Calculated properties

Formula	Space group	Case	Theory	Remark	Specific surface energy [J m-2]
δ-NiIn	Pm-3m	(221) surface, no spin	r2SCAN+rVV10	-	1.49
BiPdHf(110) surface	I4mm	14.3 Å slab	PBEsol	doubtful: it includes the strain energy of another functional's geometry	1.18